Simulation summary

According to r2SCAN+rVV10, InP(110) covered by K2Pt(110) has a work of separation of 1.09 J/m², a shortest distance across of 2.30 Å and an interface dipole of -2.46 eV.
According to r2SCAN+U+rVV10, MoAg2TlBr8 (space group P-1, No. 2) has an electron mass (at 16° from [1−1−1]) of 1.2 m_e, an electron mass (at 14° from [1−11]) of 1.7 m_e and an electron mass (at 7° from [110]) of 6.9 m_e.
At the DFT-r2SCAN level, ZrMnSr2Se5 (space group Cmc2_1, No. 36) shows a mean field temperature of 164 K, a Curie Weiss temperature of -166 K, a magnon bandwidth of 18 meV and a fastest magnon speed of 11 km/s.
According to DFT-r2SCAN, ordered Zr0.5Ti0.5N (space group P4/mmm, No. 123) has a resistivity times mean free path along worst axis of 6.71 ×10⁻¹⁶ Ω m².
At the r2SCAN+U+rVV10 level, TlCr2Cl6 (space group P21/m) shows a mean Bader basin volume (Tl) of 32.8 Å³, a mean Bader basin volume (Cr) of 10.1 Å³ and a mean Bader basin volume (Cl) of 29.5 Å³.
At the DFT-r2SCAN level, Cs2ZrI6O18 (space group R-3, No. 148) (absolute temperature 300 K) shows a median free path (heat carriers) of 14 nm, a median speed (heat carriers) of 1.8 km/s and a median lifetime (heat carriers) of 7.6 ps.
At the r2SCAN+rVV10 level, Y2OCl3 (space group C2/m, No. 12) shows an energy above hull of 0.0 meV/atom, a cohesive energy of 5.56 eV/atom and a density of 3.83 g/cm³.
At the DFT-HSE06 level, Al2In2PSb3 (space group R3m, No. 160) shows a lowest optical phonon at the zone centre (negative if imaginary) of 31.74 cm⁻¹.
According to DFT-r2SCAN, SnSi2O6 (space group C2/c) has an energy above hull of 52 meV/atom, a cohesive energy of 5.88 eV/atom, a density of 4.12 g/cm³ and a formation energy with spin-orbit coupling of -2.583 eV/atom.
At the r2SCAN+rVV10 with HSE06 band edges level, Cmcm TiSi2(021) on F-43m AlSb(110) (remark: this method failed a lab check: a barrier's change between two metals on one substrate) shows an electron barrier of 0.742 eV and a hole barrier of 0.812 eV.
At the DFT-HSE06 level, SrH2F4 (space group Fddd, No. 70) shows a theoretical least direct gap of 9.78 eV and a theoretical band gap with spin-orbit coupling of 9.78 eV.
According to r2SCAN+rVV10, CsK2SbS4 (space group I-42m) has an electron effective mass of 1.30 m_e.
At the r2SCAN+rVV10 level, Os2OF8 (space group C2/m, No. 12) shows a magnetic moment of 0.00 μB/atom.
At the DFT-HSE06 level, ZnSr2SbO6 (space group R-3, No. 148) shows a theoretical band gap of 0.00 eV.
At the DFT-r2SCAN level, PtRh3Sr2Ge4 (space group P-4m2, No. 115) shows a states at Fermi level with spin-orbit coupling of 0.67 per eV per atom.
At the DFT-r2SCAN level, the dilute limit of W doping in TiN (remark: it replaces Ti; with a chemical potential of -2.86 eV for the replaced atom) shows a heat of solution from its element of 0.89 eV.
According to DFT-r2SCAN, GaTaY (space group P4/nmm, No. 129) (at the lattice parameters of ScTaGa) has a density of states within about 0.2 eV of the Fermi level of 0.629 states/eV per atom, a Drude plasma energy (mean over directions) of 3.832 eV, a Drude plasma energy (in the basal plane) of 4.449 eV, a Drude plasma energy (along c) of 2.112 eV, a resistivity times mean free path, ρλ (mean over directions) of 16.76 10⁻¹⁶ Ω m² and a resistivity times mean free path, ρλ (in the basal plane) of 12.81 10⁻¹⁶ Ω m².
According to DFT-r2SCAN, PtRhV (space group C2/m, No. 12) has a states at Fermi level with spin-orbit coupling of 0.57 per eV per atom and a cohesive energy with spin-orbit coupling of 5.52 eV/atom.
According to DFT-r2SCAN, Ga2Ba3Ge3 (space group Cmcm, No. 63) has a unscreened plasma energy of free electrons of 1.87 eV, a least unscreened plasma energy over polarisations of 1.19 eV, a lowest plasmon of 10.86 eV, a sunlight absorbed by an opaque piece of 53 %, a daylight through a 10 nm film of 23 % and a width of hyperbolic range of 0.00 eV.
At the DFT-r2SCAN level, Ga3In2As4Sb (space group Cm) (remark: without LO-TO splitting) shows a highest zone-center phonon of 252 cm-1.
According to DFT-r2SCAN, Ta2Sr3Li6O11 (space group Pmma, No. 51) has a gap slope with pressure of -1.0 meV/GPa, a theoretical gap slope with log volume of 0.10 eV, a theoretical least direct gap slope with log volume of -1.12 eV and a hydrostatic bulk modulus of 102 GPa.
At the r2SCAN+rVV10 level, MoSi2(110) covered by LaPd3(111) shows a work of separation of 2.80 J/m², a shortest distance across of 2.39 Å and a contact potential of -0.46 eV.
According to r2SCAN+rVV10, AgBaI3 (space group C2/m, No. 12) has a hole mass (along b) of 0.40 m_e, a hole mass (at 20° from [101]) of 1.7 m_e and a hole mass (at 33° from [10−1]) of 2.8 m_e.
According to DFT-r2SCAN, AlZnPSe (space group R3m, No. 160) has a shear modulus of 40.9 GPa, a Young's modulus of 104 GPa, a Poisson ratio of 0.27, a density of 3.91 g/cm³, a hydrostatic bulk modulus of 77.3 GPa and a universal anisotropy index of 0.62.